Computed values

| Formula | Symmetry | Method | Result |
|---|---|---|---|
| Rb2In2(Te4O10)(TeO3)2 | P-1, #2 | BEEF-vdW | ΔE_f -1.29 eV atom⁻¹ |
| Sc5Ni4Ga | P4/mmm, #123 | DFT (r2SCAN) | electrical resistivity along the a axis at 300 K 14 μΩ-cm; resistivity ρ_c at T = 300 K 26 μΩ-cm |
| gallium orthotantalate | I4_1md, #109 | DFT (r2SCAN) | maximum thickness-shear-mode (TSM) coupling coefficient k² 0.4 %; highest transverse thin-film piezoelectric coefficient e_31,f 0.22 C/m²; maximum energy harvesting figure of merit 0.15 GPa |
| MoCoNi2 | I-4m2, #119 | DFT (r2SCAN) | fractional change in magnetic moment per fractional change in volume 3.11; K 232 GPa |